r2SCAN+rVV10 predicts that Bi₄I₂Ru [I4/m, No. 87] (for T = 300 K) has a κ-weighted median phonon group velocity for transport along the most conductive direction of 1.8 km s⁻¹ and a κ-weighted median phonon lifetime for transport along the most conductive direction of 8.3 ps.
r2SCAN gives SrCaGaGeN [P21/m] (at 300 K) a κ-weighted median phonon group velocity for transport along the most conductive direction of 1.8 km s⁻¹ and a κ-weighted median phonon lifetime for transport along the most conductive direction of 9.7 ps.
r2SCAN+U predicts that FMnO [C2/m, No. 12] (for T = 300 K) has a κ-weighted median phonon group velocity for transport along the most conductive direction of 3.2 km s⁻¹ and a κ-weighted median phonon lifetime for transport along the most conductive direction of 5.7 ps.
r2SCAN predicts that BaSn(BO3)2 [R-3] (at 300 K) has a κ-weighted median phonon group velocity for transport along the most conductive direction of 2.2 km s⁻¹ and a κ-weighted median phonon lifetime for transport along the most conductive direction of 9.9 ps.